With r2SCAN and HSE06, we obtain for CaMnOSe [Cmc21] an elastic constant (C44) of 23.5 GPa, an elastic constant (C55) of 25.3 GPa and an elastic constant (C66) of 39.6 GPa.
Calculations on Mn3(AsO4)2 [P21/c] (temperature: 300 K) with r2SCAN+U yield a median free path (heat carriers) of 3.0 nm, a median speed (heat carriers) of 2.3 km/s and a median lifetime (heat carriers) of 1.5 ps.
With r²SCAN, we obtain for Fr2RbBiF6 (francium rubidium bismuth fluoride) [P21/c] a calculated least direct gap of 5.43 eV, a calculated band gap with spin-orbit coupling of 4.54 eV and a calculated least direct gap with spin-orbit coupling of 4.54 eV.
With r2SCAN+SOC, we obtain for Fe3Pd6Cu2 intermetallic [C2/m] an orbital moments (spins along b, Cu) of 0.004 μB.